Within GGA-PBEsol, WMoSi4 (P21/m) is found to have a conventional cell volume of 160.4 Å³ and a number of atoms in the cell of 12.
cesium rubidium hydride (Cs3RbH4) (I4/mmm, tetragonal) was studied in r2SCAN+rVV10, where its volume of the conventional unit cell equals 480.6 Å³ and its number of formula units Z equals 2.
Within GGA-PBEsol, Al2In2PAs2Sb (Cmmm) is found to have a conventional cell volume (16 atoms) of 338.2 Å³ and a volume per atom of 21.14 Å³.
Within MACE-MPA-0 (machine-learned potential), the Co-Ag-Cu compound Co2Ag2Cu (R3m, rhombohedral) is found to have a unit cell volume (hexagonal axes, Z = 3) of 212.2 Å³ and a volume per atom of 14.15 Å³.